With DFT (LDA), we obtain for Mo2N (R-3m) (at 8 GPa) a density of states N(E) averaged over approximately E_F ± 0.2 eV of 0.545 states/eV per atom and a mean Fermi speed of 4.339 10⁵ m/s.

With DFT-HSE06, we obtain for Ti2V2Ir (I4/mmm) a density of states N(E) averaged over approximately E_F ± 0.2 eV of 0.669 states/eV per atom.

Calculations on diyttrium carbide (Y2C) (No. 194) with DFT-HSE06 yield a density of states N(E) averaged over approximately E_F ± 0.2 eV of 0.525 states/eV per atom.

With DFT-r2SCAN, we obtain for TiNi3In2 (P4/mmm) a density of states N(E) averaged over approximately E_F ± 0.2 eV of 0.353 states/eV per atom, an unscreened plasma energy averaged over polarisation directions of 4.193 eV, a Drude ħω_p (ab-plane component) of 4.930 eV, a bare c-axis plasma frequency ω_p,c of 2.034 eV, a ρ × λ (directional average) of 15.63 10⁻¹⁶ Ω m² and a basal-plane ρλ of 11.45 10⁻¹⁶ Ω m².

Calculations on MgTi2C (10-10) (No. 194) (t_film = 13.3 Å) with DFT-HSE06 yield a density of states N(E) averaged over approximately E_F ± 0.2 eV of 0.482 states/eV per atom.

Calculations on Pd2CuAl3 (11-20) (No. 164) (t_film = 6.4 Å) with DFT-PBEsol yield a density of states N(E) averaged over approximately E_F ± 0.2 eV of 0.390 states/eV per atom.

Calculations on HfZrSn (I4mm) with DFT-HSE06 yield a density of states N(E) averaged over approximately E_F ± 0.2 eV of 0.361 states/eV per atom and a mean Fermi speed of 3.609 10⁵ m/s.

Calculations on GeSn6C (No. 156) (-1.2% equibiaxial strain in (0001)) with DFT-PBEsol yield a density of states N(E) averaged over approximately E_F ± 0.2 eV of 0.333 states/eV per atom, a strain energy of 2.356 meV atom⁻¹ and a mean in-plane normal stress in the tension-positive convention of -1.178 GPa.

Calculations on C40 vanadium disilicide (No. 180) (+1% equibiaxial strain in (11-20)) with MS0 yield a density of states N(E) averaged over approximately E_F ± 0.2 eV of 0.541 states/eV per atom, a strain energy of 3.963 meV atom⁻¹ and a mean in-plane normal stress in the tension-positive convention of 4.661 GPa.

Calculations on W2Co3Al (No. 65) with DFT-r2SCAN yield a density of states N(E) averaged over approximately E_F ± 0.2 eV of 0.634 states/eV per atom.

With DFT-r2SCAN, we obtain for LaRuSn3 (No. 107) a density of states N(E) averaged over approximately E_F ± 0.2 eV of 0.401 states/eV per atom, an unscreened plasma energy averaged over polarisation directions of 3.530 eV, a Drude ħω_p (ab-plane component) of 3.013 eV, a bare c-axis plasma frequency ω_p,c of 4.385 eV, a ρ × λ (directional average) of 22.52 10⁻¹⁶ Ω m² and a basal-plane ρλ of 29.50 10⁻¹⁶ Ω m².

Calculations on TaRu7 (No. 225) with MS2 yield a density of states N(E) averaged over approximately E_F ± 0.2 eV of 0.964 states/eV per atom.

With r2SCAN+SOC, we obtain for the (001) surface of Y3Au4Ga2 (C2/m) (7.7 Å film) a density of states N(E) averaged over approximately E_F ± 0.2 eV of 0.659 states/eV per atom.

With DFT-HSE06, we obtain for PtSnSb (No. 31) a density of states N(E) averaged over approximately E_F ± 0.2 eV of 0.270 states/eV per atom.

With WC, we obtain for Sc2HfAu (P4/mmm) (on the lattice of Sc2HfCu) a density of states N(E) averaged over approximately E_F ± 0.2 eV of 0.973 states/eV per atom and a mean Fermi speed of 3.102 10⁵ m/s.

With DFT-PBEsol, we obtain for Co4Pd5Ni (No. 10) a density of states N(E) averaged over approximately E_F ± 0.2 eV of 1.198 states/eV per atom, a spin polarisation in the vicinity of the Fermi level of -73.20 % and a maximum spin magnetic moment on a single atom of 1.887 μ_B.